{"formula": "AlNiMn2", "sg": "F-43m", "xc": "r2SCAN meta-GGA", "imaginary part of the dielectric constant due to interband transitions at 3 eV": 18, "imaginary part of the dielectric constant due to interband transitions at 5 eV": 7.9}
{"formula": "B2 AuLi", "xc": "r2SCAN meta-GGA", "imaginary part of the dielectric constant due to interband transitions at 3 eV": 5.1, "imaginary part of the dielectric constant due to interband transitions at 5 eV": 3.0}
{"formula": "In3Zn4Sr2Ge", "sg": "P-4m2", "xc": "r2SCAN meta-GGA", "imaginary part of the dielectric constant due to interband transitions at 3 eV": 17, "imaginary part of the dielectric constant due to interband transitions at 5 eV": 4.5}
{"formula": "IrFe2Si", "sg": "P4mm", "xc": "r2SCAN meta-GGA", "imaginary part of the dielectric constant due to interband transitions at 0.5 eV": 26, "imaginary part of the dielectric constant due to interband transitions at 0.75 eV": 29, "imaginary part of the dielectric constant due to interband transitions at 1 eV": 23, "imaginary part of the dielectric constant due to interband transitions at 1.25 eV": 29, "imaginary part of the dielectric constant due to interband transitions at 1.5 eV": 37, "imaginary part of the dielectric constant due to interband transitions at 2 eV": 26}
{"formula": "CsCl-type RuHf", "xc": "r2SCAN meta-GGA", "imaginary part of the dielectric constant due to interband transitions at 0.5 eV": 21, "imaginary part of the dielectric constant due to interband transitions at 0.75 eV": 34, "imaginary part of the dielectric constant due to interband transitions at 1 eV": 25, "imaginary part of the dielectric constant due to interband transitions at 1.25 eV": 22, "imaginary part of the dielectric constant due to interband transitions at 1.5 eV": 20, "imaginary part of the dielectric constant due to interband transitions at 2 eV": 24}
{"formula": "Pd2B", "sg": "Pnnm", "xc": "r2SCAN meta-GGA", "imaginary part of the dielectric constant due to interband transitions at 3 eV": 13, "imaginary part of the dielectric constant due to interband transitions at 5 eV": 10}
{"formula": "Al2Zn2Li5", "sg": "P-3m1", "xc": "r2SCAN meta-GGA", "imaginary part of the dielectric constant due to interband transitions at 3 eV": 18, "imaginary part of the dielectric constant due to interband transitions at 5 eV": 3.4}
{"formula": "1T-TiSeS", "sg": "P3m1", "xc": "r²SCAN+rVV10", "imaginary part of the dielectric constant due to interband transitions at 3 eV": 6.5, "imaginary part of the dielectric constant due to interband transitions at 5 eV": 9.4}
{"formula": "Be17Ti2", "sg": "R-3m", "xc": "r2SCAN meta-GGA", "imaginary part of the dielectric constant due to interband transitions at 0.5 eV": 57, "imaginary part of the dielectric constant due to interband transitions at 0.75 eV": 36, "imaginary part of the dielectric constant due to interband transitions at 1 eV": 34, "imaginary part of the dielectric constant due to interband transitions at 1.25 eV": 30, "imaginary part of the dielectric constant due to interband transitions at 1.5 eV": 22, "imaginary part of the dielectric constant due to interband transitions at 2 eV": 17}
{"formula": "PdPt2AgB", "sg": "P4/mmm", "xc": "r2SCAN meta-GGA", "imaginary part of the dielectric constant due to interband transitions at 0.5 eV": 34, "imaginary part of the dielectric constant due to interband transitions at 0.75 eV": 41, "imaginary part of the dielectric constant due to interband transitions at 1 eV": 45, "imaginary part of the dielectric constant due to interband transitions at 1.25 eV": 45, "imaginary part of the dielectric constant due to interband transitions at 1.5 eV": 46, "imaginary part of the dielectric constant due to interband transitions at 2 eV": 26}
{"formula": "GaNi8P2", "sg": "P-1", "xc": "r2SCAN meta-GGA", "imaginary part of the dielectric constant due to interband transitions at 0.5 eV": 80, "imaginary part of the dielectric constant due to interband transitions at 0.75 eV": 54, "imaginary part of the dielectric constant due to interband transitions at 1 eV": 40, "imaginary part of the dielectric constant due to interband transitions at 1.25 eV": 31, "imaginary part of the dielectric constant due to interband transitions at 1.5 eV": 26, "imaginary part of the dielectric constant due to interband transitions at 2 eV": 17}
{"formula": "Rh3CaGe2", "sg": "P6/mmm", "xc": "r2SCAN meta-GGA", "imaginary part of the dielectric constant due to interband transitions at 0.5 eV": 20, "imaginary part of the dielectric constant due to interband transitions at 0.75 eV": 14, "imaginary part of the dielectric constant due to interband transitions at 1 eV": 14, "imaginary part of the dielectric constant due to interband transitions at 1.25 eV": 25, "imaginary part of the dielectric constant due to interband transitions at 1.5 eV": 22, "imaginary part of the dielectric constant due to interband transitions at 2 eV": 19}
{"formula": "Ga4Pd3RhCa2", "sg": "P-4m2", "xc": "r2SCAN meta-GGA", "imaginary part of the dielectric constant due to interband transitions at 0.5 eV": 97, "imaginary part of the dielectric constant due to interband transitions at 0.75 eV": 70, "imaginary part of the dielectric constant due to interband transitions at 1 eV": 37, "imaginary part of the dielectric constant due to interband transitions at 1.25 eV": 31, "imaginary part of the dielectric constant due to interband transitions at 1.5 eV": 22, "imaginary part of the dielectric constant due to interband transitions at 2 eV": 14}
{"formula": "ScZrTa2C4", "sg": "I4/mmm", "xc": "r2SCAN meta-GGA", "imaginary part of the dielectric constant due to interband transitions at 0.5 eV": 13, "imaginary part of the dielectric constant due to interband transitions at 0.75 eV": 8.1, "imaginary part of the dielectric constant due to interband transitions at 1 eV": 6.7, "imaginary part of the dielectric constant due to interband transitions at 1.25 eV": 8.8, "imaginary part of the dielectric constant due to interband transitions at 1.5 eV": 9.6, "imaginary part of the dielectric constant due to interband transitions at 2 eV": 12}
{"formula": "Al4Ni3Co", "sg": "P4/mmm", "xc": "r2SCAN meta-GGA", "imaginary part of the dielectric constant due to interband transitions at 3 eV": 12, "imaginary part of the dielectric constant due to interband transitions at 5 eV": 11}
{"formula": "AlPt6Rh", "sg": "P4/mmm", "xc": "r2SCAN meta-GGA", "imaginary part of the dielectric constant due to interband transitions at 0.5 eV": 114, "imaginary part of the dielectric constant due to interband transitions at 0.75 eV": 68, "imaginary part of the dielectric constant due to interband transitions at 1 eV": 49, "imaginary part of the dielectric constant due to interband transitions at 1.25 eV": 42, "imaginary part of the dielectric constant due to interband transitions at 1.5 eV": 37, "imaginary part of the dielectric constant due to interband transitions at 2 eV": 27}
{"formula": "Au5Pd2Li", "sg": "I4/mmm", "xc": "r2SCAN meta-GGA", "imaginary part of the dielectric constant due to interband transitions at 3 eV": 7.9, "imaginary part of the dielectric constant due to interband transitions at 5 eV": 5.1}
{"formula": "SnIr4Mg5", "sg": "C2/m", "xc": "r2SCAN meta-GGA", "imaginary part of the dielectric constant due to interband transitions at 0.5 eV": 64, "imaginary part of the dielectric constant due to interband transitions at 0.75 eV": 59, "imaginary part of the dielectric constant due to interband transitions at 1 eV": 43, "imaginary part of the dielectric constant due to interband transitions at 1.25 eV": 31, "imaginary part of the dielectric constant due to interband transitions at 1.5 eV": 25, "imaginary part of the dielectric constant due to interband transitions at 2 eV": 16}
{"formula": "Ga3IrCa2", "sg": "R-3m", "xc": "r2SCAN meta-GGA", "imaginary part of the dielectric constant due to interband transitions at 0.5 eV": 66, "imaginary part of the dielectric constant due to interband transitions at 0.75 eV": 30, "imaginary part of the dielectric constant due to interband transitions at 1 eV": 30, "imaginary part of the dielectric constant due to interband transitions at 1.25 eV": 28, "imaginary part of the dielectric constant due to interband transitions at 1.5 eV": 24, "imaginary part of the dielectric constant due to interband transitions at 2 eV": 14}
{"formula": "Ag2CoY5", "sg": "Pbam", "xc": "r2SCAN meta-GGA", "imaginary part of the dielectric constant due to interband transitions at 3 eV": 8.2, "imaginary part of the dielectric constant due to interband transitions at 5 eV": 4.0}
{"formula": "Ga5AgCo4", "sg": "P4/mmm", "xc": "r2SCAN meta-GGA", "imaginary part of the dielectric constant due to interband transitions at 3 eV": 11, "imaginary part of the dielectric constant due to interband transitions at 5 eV": 12}
{"formula": "CoFeZr2", "sg": "Fm-3m", "xc": "r2SCAN meta-GGA", "imaginary part of the dielectric constant due to interband transitions at 0.5 eV": 29, "imaginary part of the dielectric constant due to interband transitions at 0.75 eV": 16, "imaginary part of the dielectric constant due to interband transitions at 1 eV": 14, "imaginary part of the dielectric constant due to interband transitions at 1.25 eV": 15, "imaginary part of the dielectric constant due to interband transitions at 1.5 eV": 16, "imaginary part of the dielectric constant due to interband transitions at 2 eV": 24}
{"formula": "Rh2NiTa2", "sg": "Cmc2_1", "xc": "r2SCAN meta-GGA", "imaginary part of the dielectric constant due to interband transitions at 3 eV": 25, "imaginary part of the dielectric constant due to interband transitions at 5 eV": 15}
{"formula": "C15 Zn2Mg", "sg": "Fd-3m", "xc": "r2SCAN meta-GGA", "imaginary part of the dielectric constant due to interband transitions at 0.5 eV": 51, "imaginary part of the dielectric constant due to interband transitions at 0.75 eV": 99, "imaginary part of the dielectric constant due to interband transitions at 1 eV": 86, "imaginary part of the dielectric constant due to interband transitions at 1.25 eV": 53, "imaginary part of the dielectric constant due to interband transitions at 1.5 eV": 53, "imaginary part of the dielectric constant due to interband transitions at 2 eV": 42}
{"formula": "GaInCu2Pd2Ti2", "sg": "P-4m2", "xc": "r2SCAN meta-GGA", "imaginary part of the dielectric constant due to interband transitions at 3 eV": 17, "imaginary part of the dielectric constant due to interband transitions at 5 eV": 9.6}
{"formula": "Sn2Cu2Ba", "sg": "C2/m", "xc": "r2SCAN meta-GGA", "imaginary part of the dielectric constant due to interband transitions at 3 eV": 13, "imaginary part of the dielectric constant due to interband transitions at 5 eV": 6.5}
{"formula": "RhYSi3", "sg": "I4mm", "xc": "r2SCAN meta-GGA", "imaginary part of the dielectric constant due to interband transitions at 0.5 eV": 30, "imaginary part of the dielectric constant due to interband transitions at 0.75 eV": 39, "imaginary part of the dielectric constant due to interband transitions at 1 eV": 31, "imaginary part of the dielectric constant due to interband transitions at 1.25 eV": 28, "imaginary part of the dielectric constant due to interband transitions at 1.5 eV": 34, "imaginary part of the dielectric constant due to interband transitions at 2 eV": 23}
{"formula": "LaCa2BaTe4", "sg": "P2/m", "xc": "r²SCAN+rVV10", "imaginary part of the dielectric constant due to interband transitions at 0.5 eV": 0.28, "imaginary part of the dielectric constant due to interband transitions at 0.75 eV": 1.7, "imaginary part of the dielectric constant due to interband transitions at 1 eV": 1.1, "imaginary part of the dielectric constant due to interband transitions at 1.25 eV": 1.7, "imaginary part of the dielectric constant due to interband transitions at 1.5 eV": 0.78, "imaginary part of the dielectric constant due to interband transitions at 2 eV": 0.48}
{"formula": "Pd4B", "sg": "I41/amd", "xc": "r2SCAN meta-GGA", "imaginary part of the dielectric constant due to interband transitions at 0.5 eV": 45, "imaginary part of the dielectric constant due to interband transitions at 0.75 eV": 36, "imaginary part of the dielectric constant due to interband transitions at 1 eV": 34, "imaginary part of the dielectric constant due to interband transitions at 1.25 eV": 30, "imaginary part of the dielectric constant due to interband transitions at 1.5 eV": 24, "imaginary part of the dielectric constant due to interband transitions at 2 eV": 18}
{"formula": "AlGaMg2", "sg": "P2_1/m", "xc": "r2SCAN meta-GGA", "imaginary part of the dielectric constant due to interband transitions at 3 eV": 15, "imaginary part of the dielectric constant due to interband transitions at 5 eV": 2.6}
{"formula": "IrRhSrB2", "sg": "I-4m2", "xc": "r2SCAN meta-GGA", "imaginary part of the dielectric constant due to interband transitions at 0.5 eV": 69, "imaginary part of the dielectric constant due to interband transitions at 0.75 eV": 29, "imaginary part of the dielectric constant due to interband transitions at 1 eV": 20, "imaginary part of the dielectric constant due to interband transitions at 1.25 eV": 15, "imaginary part of the dielectric constant due to interband transitions at 1.5 eV": 11, "imaginary part of the dielectric constant due to interband transitions at 2 eV": 11}
{"formula": "Au2CaGe2", "sg": "I4/mmm", "xc": "r2SCAN meta-GGA", "imaginary part of the dielectric constant due to interband transitions at 3 eV": 12, "imaginary part of the dielectric constant due to interband transitions at 5 eV": 6.0}